According to r2SCAN, the (10-1) face of Sb3SiSe6 in R3 (remark: perhaps lowered by a distortion) has a surface energy σ of 0.2 J m⁻². At the r2SCAN level, the (311) face of Na2MgPb in Cmcm shows a surface energy σ of 0.4 J m⁻². According to r2SCAN, the (100) face of Fe5Co6Al in Immm (Fe5Co6Al termination above Fe5Co6Al) has a surface energy σ of 2.7 J m⁻². At the r2SCAN level, the (10-15) face of NaMoN2 in P6_3/mmc shows a surface energy σ of 0.8 J m⁻². According to r2SCAN, the (100) face of SrSnGeO5 in C2/c (O termination above O and SrSnGeO) has a surface energy σ of 0.7 J m⁻². According to r2SCAN, the (100) surface of LaRhS3 in Pnma (ending in half a plane of S over La) has a surface energy σ of 1.0 J m⁻². According to r2SCAN, the (10-10) face of ordered MgHf0.5Zr1.5N3 in P3m1 has a surface energy σ of 1.7 J m⁻².